Task: estimate the r2SCAN+U+rVV10 result for tetragonal MnFeI4 [P-42c, tetragonal].
Answer: 3d-projected electron count per Mn site in the occupied bands 5.2, occupied Mn 3d band center relative to the valence band maximum -3.90 eV, 3d-projected electron count per Fe site in the occupied bands 6.3, occupied Fe 3d band center relative to the valence band maximum -4.19 eV, 5p-projected electron count per I site in the occupied bands 5.5 and occupied I 5p band center relative to the valence band maximum -1.88 eV

Q: What does r2SCAN+rVV10 give for triclinic CuAlCOCl4 [P-1, triclinic]?
A: The 2p-projected electron count per O site in the occupied bands is 4.3, the occupied O 2p band center relative to the valence band maximum is -6.28 eV, the 3p-projected electron count per Cl site in the occupied bands is 5.5 and the occupied Cl 3p band center relative to the valence band maximum is -2.85 eV.

Task: estimate the HSE06 result for Nb on Al's site in amorphous Al2SiO5 (remark: this method missed its lab check; a learned potential made the glass; HSE06 spreads holes too much in silica).
Answer: σ of the vertical level E − EV over sites, q = +2 → +1 0.48 eV, σ of the vertical level E − EV over sites, q = +1 → +2 0.51 eV, σ of the vertical level E − EV over sites, q = +1 → 0 0.40 eV, σ of the vertical level E − EV over sites, q = 0 → +1 0.48 eV and σ of the vertical level E − EV over sites, q = -1 → 0 0.55 eV

Task: estimate the r2SCAN result for monoclinic NaYP2O7 [P2_1, monoclinic] (remark: signs depend on the cell's orientation).
Answer: ionic Pockels coefficient r22 1.04 pm/V, ionic Pockels coefficient r32 -1.12 pm/V, ionic Pockels coefficient r12 -0.65 pm/V, ionic Pockels coefficient r61 -0.53 pm/V, ionic Pockels coefficient r43 -0.49 pm/V and ionic Pockels coefficient r41 -0.04 pm/V

Q: What does r2SCAN+rVV10 give for rhombohedral Pd3InSb8 [R-3, rhombohedral]?
A: The Re(ε) at 633 nm is 1.3 and the ε″(633 nm) is 34.

Q: What does vdW-DF3-opt2 give for monoclinic TlAsSe2 [P2_1/c, monoclinic]?
A: The cell length a is 6.247 Å, the unit-cell parameter b is 23.692 Å, the cell parameter along the c axis is 12.437 Å and the lattice angle β is 108.26 °.

Task: estimate the r2SCAN result for triclinic CuTaO3F [P-1, triclinic].
Answer: energy above the ground-state hull 51 meV per atom, cohesive energy 5.94 eV/atom, density 6.90 g/cm³ and spin-orbit-corrected formation energy per atom -2.392 eV/atom

Q: What does r2SCAN+rVV10 give for the (0 0 1) surface plane of alphaII-VO(PO4) (O-terminated, with V beneath)?
A: The O surface-atom displacement along the outward normal, referenced to the slab center is 0.03 Å.

Task: estimate the r2SCAN result for tetragonal Mn4CuAl5 [P4/mmm, tetragonal] (remark: without LO-TO splitting).
Answer: highest optical phonon frequency at Γ 324 cm⁻¹

Q: What does r2SCAN give for orthorhombic TaGe [Pnma, orthorhombic]?
A: The formation energy per atom is -0.07 eV/atom.

Q: What does r2SCAN give for orthorhombic ZrTi2N3 [Immm, orthorhombic]?
A: The cell volume per atom is 10.4 Å³/atom.

Task: estimate the r2SCAN result for BaPt2Ga2 [Fddd].
Answer: unscreened Drude plasma energy 2.47 eV, minimum Drude plasma frequency over polarization directions 1.81 eV, energy of the lowest-lying plasmon 12.04 eV, solar absorptance at zero transmittance 48 %, visible transmittance T_vis at a film thickness of 10 nm 36 % and hyperbolic spectral bandwidth Δ(ħω) 0.00 eV

Task: estimate the HSE06 + spin-orbit coupling result for electrons in HgTe [P3221].
Answer: maximum power factor per unit relaxation time (PF/τ) at room temperature 12 ×10¹⁰ W/(m K² s)

Q: What does r2SCAN give for the neutral V(O) defect in monoclinic LaP5O14 [P2_1/c, monoclinic] (4e (0.27, 0.09, 0.38), O-rich environment)?
A: The E_form is 3.86 eV.

Q: What does r2SCAN give for tetragonal HfIr2Zn [P4/mmm, tetragonal]?
A: The phonon contribution to the basal-plane electrical resistivity at room temperature is 12.49 uOhm cm, the phonon resistivity ρph parallel to c at room temperature is 7.876 uOhm cm, the electron-phonon coupling strength λ is 0.120 and the electronic MFP λe (T = 300 K) is 26.92 nm.

As measured, Tm2ZnS4 (Pnma) has a band gap of 3.6 eV (olivine type).
Q: What does PBE0 give for Tm2ZnS4 [Pnma] (on the r2SCAN structure) (remark: 4f levels left out)?
A: The theoretical E_gap is 4.07 eV.

Task: estimate the r2SCAN result for tetragonal Ti4BiSb [I4mm, tetragonal].
Answer: formation energy per atom -0.38 eV/atom

Task: estimate the r2SCAN+rVV10 result for the BiInO3(010) [Pna2_1]/LaYO3(100) [Pnma] interface.
Answer: ideal work of separation (W_sep) 2.27 J/m^2, shortest interfacial contact distance 2.11 Å and interfacial dipole shift 0.73 eV

Q: What does r2SCAN give for the (1 1 0) surface plane of thortveitite-type Y2Si2O7 (terminated by 2 O, with Y beneath)?
A: The specific surface energy is 1.15 J/m^2.

Task: estimate the r2SCAN result for tetragonal SrRh2GeAs [I4mm, tetragonal].
Answer: shear modulus 44.8 GPa, E-modulus 112 GPa, Poisson coefficient 0.26, density 7.64 g/cm³, bulk modulus under hydrostatic loading 67.6 GPa and universal anisotropic index 1.9

Q: What does HSE06 give for hexagonal NH4Lu2Be2F11 [P6_3, hexagonal]?
A: The theoretical E_gap is 8.46 eV.

Task: estimate the r2SCAN+SOC result for orthorhombic Ta2NbWCu2 [Cmmm, orthorhombic] (lattice parameters set to Ta2NbWRu2 values).
Answer: density of states within about 0.2 eV of the Fermi energy 0.606 states/eV per atom

Q: What does HSE06 give for the (0 1 1) surface plane of triclinic BaSbSe2F [P-1, triclinic] (Ba-terminated, with Se beneath, from the bulk band edges)?
A: The surface ionization potential is 5.24 eV.

Task: estimate the HSE06 result for a vacancy of Mg next to a vacancy of Mg in MgO [Fm-3m] (remark: v_Mg–v_Mg(-4) may not be converged).
Answer: total magnetic moment in charge state -4 0 Bohr magnetons

Task: estimate the r2SCAN result for orthorhombic W3CrB2 [Fmm2, orthorhombic].
Answer: absorptive part of the interband relative permittivity at 3 eV 21 and absorptive part of the interband relative permittivity at 5 eV 13

Task: estimate the r2SCAN+rVV10 result for triclinic La2Bi7O14 [P1, triclinic].
Answer: 5d-projected electron count per La site in the occupied bands 1.1, occupied La 5d band center relative to the valence band maximum -2.87 eV, 4f-projected electron count per La site in the occupied bands 0.2, occupied La 4f band center relative to the valence band maximum -1.86 eV, 6s-projected electron count per Bi site in the occupied bands 1.6 and occupied Bi 6s band center relative to the valence band maximum -8.37 eV

Q: What does r2SCAN give for monoclinic Y6CN2S2 [C2/m, monoclinic]?
A: The average Bader volume per Y atom is 16.3 Å3, the average Bader volume per C atom is 21.0 Å3, the average Bader volume per N atom is 17.8 Å3 and the average Bader volume per S atom is 25.2 Å3.

Q: What does r2SCAN give for orthorhombic LaCe2Pd4Ge2Si2 [Immm, orthorhombic]?
A: The PDOS(EF) of germanium 4p orbitals per eV per atom of Ge is 0.47 and the PDOS(EF) of silicon 3p orbitals per eV per atom of Si is 0.53.

Task: estimate the r2SCAN result for tetragonal Y2Ni4ZnSn3 [P-4m2, tetragonal].
Answer: bulk resistivity times mean free path along the axis where the product is largest 18.2 ×10⁻¹⁶ Ω m²

Task: estimate the r2SCAN result for monoclinic Sr2GdNbO6 [P2_1/c, monoclinic] (at T = 300 K).
Answer: κL along a 2.4 W m-1 K-1, κL along b 2.4 W m-1 K-1 and lattice thermal conductivity κl in the c direction 2.3 W m-1 K-1

In experiments on SiC (8H, P63mc) at ambient pressure, the band gap is 2.86 eV (indirect, exciton gap).
Task: estimate the WC result for 8H-SiC (at p = 5 GPa).
Answer: theoretical E_gap 1.68 eV

Task: estimate the r2SCAN+U result for a random alloy of LaTi0.75Rh0.25O3 [Pnma].
Answer: cell volume per atom 12.8 Å³/atom